According to PBEsol+DMFT, NiBi4 (P4/nbm) has a Sommerfeld coefficient γ of 9.045 mJ/(mol K²).
According to PBEsol+DMFT, SnFe3Ge2 (P6/mmm) (-1.5% strain along [11-20], no Poisson relaxation) has a Sommerfeld coefficient γ of 133.86 mJ/(mol K²).
At the r²SCAN level, IrCu2Zn2 (C2/c) shows a convex hull distance ΔE_hull of 65 meV atom⁻¹, an E_coh of 3.69 eV atom⁻¹, an electronic DOS g(EF) of 0.35 per eV per atom, an unrenormalized Sommerfeld coefficient γ0 of 4.15 mJ/(mol K²), a mass density of 11.64 g/cm3 and a formation energy E_f calculated with spin–orbit coupling (SOC) of -0.116 eV atom⁻¹.
According to r2SCAN+rVV10, C4H12O14P2Zn (P-1) has a CV at 50 K of 76 J/(mol K), a CV at 100 K of 165 J/(mol K), a CV at 200 K of 287 J/(mol K), a CV at 298 K of 376 J/(mol K), a CV at 600 K of 561 J/(mol K) and a CV at 1000 K of 673 J/(mol K).
According to PBEsol+DMFT, IrCoGe4 (P4/mmm) has a Sommerfeld coefficient γ of 6.018 mJ/(mol K²).
At the r²SCAN level, Ti2CSb (P63/mmc) shows a convex hull distance ΔE_hull of 8 meV atom⁻¹, an E_coh of 5.65 eV atom⁻¹, an electronic DOS g(EF) of 0.64 per eV per atom, an unrenormalized Sommerfeld coefficient γ0 of 6.08 mJ/(mol K²), a mass density of 6.38 g/cm3 and a formation energy E_f calculated with spin–orbit coupling (SOC) of -0.772 eV atom⁻¹.
At the PET-OMAD-S (machine-learned potential) level, HfSeH2 (R3m) shows an absolute entropy at 298.15 K of 66.40 J/(mol K).
At the PBEsol+DMFT level, Hf4Ru5Zn (P4/mmm) (P = 10 GPa) shows a Sommerfeld coefficient γ of 9.22 mJ/(mol K²).
According to PBEsol+DMFT, Mo2Co5Pt (Amm2) has a Sommerfeld coefficient γ of 38.744 mJ/(mol K²).
At the PBEsol+DMFT level, D019 Fe3Ga (P63/mmc) shows a Sommerfeld coefficient γ of 82.48 mJ/(mol K²).
According to r2SCAN+rVV10, Ba3TiBi3 (Cmce) has a convex hull distance ΔE_hull of 44 meV atom⁻¹, an E_coh of 3.68 eV atom⁻¹, an electronic DOS g(EF) of 0.38 per eV per atom, an unrenormalized Sommerfeld coefficient γ0 of 6.23 mJ/(mol K²), a mass density of 6.32 g/cm3 and a formation energy E_f calculated with spin–orbit coupling (SOC) of -0.920 eV atom⁻¹.
According to r²SCAN, Ta3Nb4Co6 (R-3m) has a convex hull distance ΔE_hull of 34 meV atom⁻¹, an E_coh of 6.12 eV atom⁻¹, an electronic DOS g(EF) of 0.92 per eV per atom, an unrenormalized Sommerfeld coefficient γ0 of 28.1 mJ/(mol K²), a mass density of 11.34 g/cm3 and a formation energy E_f calculated with spin–orbit coupling (SOC) of -0.127 eV atom⁻¹.
At the r2SCAN+U+rVV10 level, Cs3W2Cl9 (P63/mmc) shows a vibrational entropy at 50 K of 105 J/(mol K), a vibrational entropy at 100 K of 241 J/(mol K), a vibrational entropy at 200 K of 435 J/(mol K), a vibrational entropy at 298 K of 564 J/(mol K), a vibrational entropy at 600 K of 802 J/(mol K) and a vibrational entropy at 1000 K of 979 J/(mol K).
According to r2SCAN+rVV10, Ba3As2P (P-62m) has a vibrational entropy at 50 K of 41.4 J/(mol K), a vibrational entropy at 100 K of 108.0 J/(mol K), a vibrational entropy at 200 K of 198.0 J/(mol K), a vibrational entropy at 298 K of 255.0 J/(mol K), a vibrational entropy at 600 K of 357.6 J/(mol K) and a vibrational entropy at 1000 K of 433.8 J/(mol K).
At the r²SCAN level, TiNbWIr (F-43m) shows a convex hull distance ΔE_hull of 81 meV atom⁻¹, an E_coh of 7.01 eV atom⁻¹, an electronic DOS g(EF) of 0.30 per eV per atom, an unrenormalized Sommerfeld coefficient γ0 of 2.84 mJ/(mol K²), a mass density of 13.57 g/cm3 and a formation energy E_f calculated with spin–orbit coupling (SOC) of -0.449 eV atom⁻¹.
At the r2SCAN+rVV10 level, LaYPTe (R3m) shows a convex hull distance ΔE_hull of 94 meV atom⁻¹, an E_coh of 5.44 eV atom⁻¹, an electronic DOS g(EF) of 0.56 per eV per atom, an unrenormalized Sommerfeld coefficient γ0 of 5.28 mJ/(mol K²), a mass density of 5.68 g/cm3 and a formation energy E_f calculated with spin–orbit coupling (SOC) of -1.786 eV atom⁻¹.